Calculated properties

formula & symmetry & theory & result \\
\hline
Ru2PdGa4 & I4/mmm & r2SCAN meta-GGA & energy above hull 85 meV/atom; cohesive energy 4.42 eV/atom; states at Fermi level 0.40 per eV per atom; unenhanced Sommerfeld coefficient 6.58 mJ/(mol K²); density 9.21 g/cm³ \\
PuIrSn & P-62m & r2SCAN meta-GGA & energy above hull 0.0 meV/atom; cohesive energy 5.30 eV/atom; states at Fermi level 0.70 per eV per atom; unenhanced Sommerfeld coefficient 4.95 mJ/(mol K²); density 14.32 g/cm³; formation energy with spin-orbit coupling -0.767 eV/atom \\
LaAu3Zn2 & Cmcm & r2SCAN meta-GGA & energy above hull 33 meV/atom; cohesive energy 3.44 eV/atom; states at Fermi level 0.37 per eV per atom; unenhanced Sommerfeld coefficient 5.28 mJ/(mol K²); density 11.77 g/cm³; formation energy with spin-orbit coupling -0.603 eV/atom \\
Sr6Cu2In & Immm & r2SCAN meta-GGA & energy above hull 62 meV/atom; cohesive energy 2.45 eV/atom; states at Fermi level 0.75 per eV per atom; unenhanced Sommerfeld coefficient 15.93 mJ/(mol K²); density 3.85 g/cm³ \\
Sc4Co3Al16 & P4/mmm & r2SCAN meta-GGA & energy above hull 32 meV/atom; cohesive energy 4.29 eV/atom; states at Fermi level 0.24 per eV per atom; unenhanced Sommerfeld coefficient 13.1 mJ/(mol K²); density 3.52 g/cm³ \\
CuGe2Te4 & P-42m & r²SCAN+rVV10 & energy above hull 63 meV/atom; cohesive energy 3.20 eV/atom; states at Fermi level 0.41 per eV per atom; unenhanced Sommerfeld coefficient 6.79 mJ/(mol K²); density 5.81 g/cm³; formation energy with spin-orbit coupling -0.009 eV/atom \\
ZrTiIr & Imma & r2SCAN meta-GGA & energy above hull 0.0 meV/atom; cohesive energy 6.67 eV/atom; states at Fermi level 0.72 per eV per atom; unenhanced Sommerfeld coefficient 5.07 mJ/(mol K²); density 10.48 g/cm³; formation energy with spin-orbit coupling -0.840 eV/atom \\
BaMg6Al3 & P21/c & r2SCAN meta-GGA & energy above hull 71 meV/atom; cohesive energy 2.36 eV/atom; states at Fermi level 0.44 per eV per atom; unenhanced Sommerfeld coefficient 10.4 mJ/(mol K²); density 2.51 g/cm³ \\
Hf3Au2 & I4/mmm & r2SCAN meta-GGA & energy above hull 103 meV/atom; cohesive energy 5.59 eV/atom; states at Fermi level 1.11 per eV per atom; unenhanced Sommerfeld coefficient 13.05 mJ/(mol K²); density 15.43 g/cm³; formation energy with spin-orbit coupling -0.427 eV/atom \\
Sc4Sb2PSe & P2/m & r2SCAN meta-GGA & energy above hull 55 meV/atom; cohesive energy 4.82 eV/atom; states at Fermi level 0.29 per eV per atom; unenhanced Sommerfeld coefficient 5.60 mJ/(mol K²); density 4.96 g/cm³; formation energy with spin-orbit coupling -1.436 eV/atom \\
Ta5Ge3C & P63/mcm & r2SCAN meta-GGA & energy above hull 4 meV/atom; cohesive energy 7.03 eV/atom; states at Fermi level 0.31 per eV per atom; unenhanced Sommerfeld coefficient 6.48 mJ/(mol K²); density 13.87 g/cm³; formation energy with spin-orbit coupling -0.471 eV/atom \\
CoPt9In2 & P4/mmm & r2SCAN meta-GGA & energy above hull 9 meV/atom; cohesive energy 5.38 eV/atom; states at Fermi level 0.75 per eV per atom; unenhanced Sommerfeld coefficient 21.2 mJ/(mol K²); density 18.11 g/cm³; formation energy with spin-orbit coupling -0.296 eV/atom \\
ScCu2Au & Pmmn & r2SCAN meta-GGA & energy above hull 65 meV/atom; cohesive energy 4.21 eV/atom; states at Fermi level 0.43 per eV per atom; unenhanced Sommerfeld coefficient 4.04 mJ/(mol K²); density 10.08 g/cm³; formation energy with spin-orbit coupling -0.416 eV/atom \\
Ni3Ir & Pnma & r2SCAN meta-GGA & energy above hull 15 meV/atom; cohesive energy 5.27 eV/atom; states at Fermi level 0.96 per eV per atom; unenhanced Sommerfeld coefficient 9.04 mJ/(mol K²); density 13.09 g/cm³; formation energy with spin-orbit coupling -0.002 eV/atom \\
CoNi2AuAl4 & R-3m & r2SCAN meta-GGA & energy above hull 74 meV/atom; cohesive energy 4.48 eV/atom; states at Fermi level 0.26 per eV per atom; unenhanced Sommerfeld coefficient 4.88 mJ/(mol K²); density 7.79 g/cm³; formation energy with spin-orbit coupling -0.513 eV/atom \\
CeTh3Bi4 & Cmmm & r²SCAN+rVV10 & energy above hull 8 meV/atom; cohesive energy 5.05 eV/atom; states at Fermi level 0.71 per eV per atom; unenhanced Sommerfeld coefficient 13.28 mJ/(mol K²); density 10.2 g/cm³ \\
La8GeP3Te4 & R-3m & r²SCAN+rVV10 & energy above hull 0.0 meV/atom; cohesive energy 5.47 eV/atom; states at Fermi level 0.42 per eV per atom; unenhanced Sommerfeld coefficient 15.8 mJ/(mol K²); density 5.99 g/cm³; formation energy with spin-orbit coupling -1.811 eV/atom \\
Hf4Co7Si6 & Im-3m & r2SCAN meta-GGA & energy above hull 0.0 meV/atom; cohesive energy 5.80 eV/atom; states at Fermi level 0.35 per eV per atom; unenhanced Sommerfeld coefficient 14.1 mJ/(mol K²); density 9.63 g/cm³; formation energy with spin-orbit coupling -0.714 eV/atom \\
Bi8S3 & R-3m & r²SCAN+rVV10 & energy above hull 37 meV/atom; cohesive energy 2.86 eV/atom; states at Fermi level 0.06 per eV per atom; unenhanced Sommerfeld coefficient 1.5 mJ/(mol K²); density 8.67 g/cm³; formation energy with spin-orbit coupling -0.132 eV/atom \\
CaPd2Zn2 & I4/mmm & r2SCAN meta-GGA & energy above hull 76 meV/atom; cohesive energy 3.21 eV/atom; states at Fermi level 0.32 per eV per atom; unenhanced Sommerfeld coefficient 3.75 mJ/(mol K²); density 6.83 g/cm³ \\
TiTaWRh & P4mm & r2SCAN meta-GGA & energy above hull 56 meV/atom; cohesive energy 6.92 eV/atom; states at Fermi level 0.57 per eV per atom; unenhanced Sommerfeld coefficient 5.40 mJ/(mol K²); density 13.51 g/cm³; formation energy with spin-orbit coupling -0.401 eV/atom \\
Hf6C5 & C2/m & r2SCAN meta-GGA & energy above hull 0.0 meV/atom; cohesive energy 7.97 eV/atom; states at Fermi level 0.21 per eV per atom; unenhanced Sommerfeld coefficient 5.4 mJ/(mol K²); density 12.51 g/cm³; formation energy with spin-orbit coupling -1.041 eV/atom \\
CrFe3 & Immm & r2SCAN meta-GGA & energy above hull 122 meV/atom; cohesive energy 4.25 eV/atom; states at Fermi level 0.73 per eV per atom; unenhanced Sommerfeld coefficient 6.84 mJ/(mol K²); density 7.71 g/cm³ \\
NbPd7Sb2 & I4/mmm & r2SCAN meta-GGA & energy above hull 64 meV/atom; cohesive energy 4.40 eV/atom; states at Fermi level 0.66 per eV per atom; unenhanced Sommerfeld coefficient 15.5 mJ/(mol K²); density 10.15 g/cm³; formation energy with spin-orbit coupling -0.376 eV/atom \\
SrZr3N4 & P63/mmc & r2SCAN meta-GGA & energy above hull 7 meV/atom; cohesive energy 6.51 eV/atom; states at Fermi level 0.21 per eV per atom; unenhanced Sommerfeld coefficient 4.00 mJ/(mol K²); density 6.57 g/cm³ \\
Zr6RuGe2 & P-62m & r2SCAN meta-GGA & energy above hull 84 meV/atom; cohesive energy 5.97 eV/atom; states at Fermi level 1.15 per eV per atom; unenhanced Sommerfeld coefficient 24.39 mJ/(mol K²); density 7.30 g/cm³ \\
MnNi9Ge2 & P4/mmm & r2SCAN meta-GGA & energy above hull 14 meV/atom; cohesive energy 4.62 eV/atom; states at Fermi level 0.63 per eV per atom; unenhanced Sommerfeld coefficient 17.9 mJ/(mol K²); density 9.08 g/cm³ \\
TiIr5Al4 & P4/mmm & r2SCAN meta-GGA & energy above hull 15 meV/atom; cohesive energy 6.51 eV/atom; states at Fermi level 0.22 per eV per atom; unenhanced Sommerfeld coefficient 5.1 mJ/(mol K²); density 13.51 g/cm³; formation energy with spin-orbit coupling -1.014 eV/atom \\
Zr4Ti2C3Sb3 & C2/c & r2SCAN meta-GGA & energy above hull 68 meV/atom; cohesive energy 6.05 eV/atom; states at Fermi level 0.53 per eV per atom; unenhanced Sommerfeld coefficient 15.0 mJ/(mol K²); density 7.01 g/cm³; formation energy with spin-orbit coupling -0.836 eV/atom \\
Y4N3F & Cmmm & r2SCAN meta-GGA & energy above hull 94 meV/atom; cohesive energy 6.09 eV/atom; states at Fermi level 0.28 per eV per atom; unenhanced Sommerfeld coefficient 5.28 mJ/(mol K²); density 5.89 g/cm³ \\
Ba3Ir2Zn7 & I4/mmm & r2SCAN meta-GGA & energy above hull 47 meV/atom; cohesive energy 2.87 eV/atom; states at Fermi level 0.34 per eV per atom; unenhanced Sommerfeld coefficient 9.6 mJ/(mol K²); density 6.59 g/cm³; formation energy with spin-orbit coupling -0.310 eV/atom \\
Ag5AuTe6 & P-1 & r²SCAN+rVV10 & energy above hull 45 meV/atom; cohesive energy 2.92 eV/atom; states at Fermi level 0.34 per eV per atom; unenhanced Sommerfeld coefficient 9.5 mJ/(mol K²); density 7.99 g/cm³; formation energy with spin-orbit coupling -0.030 eV/atom \\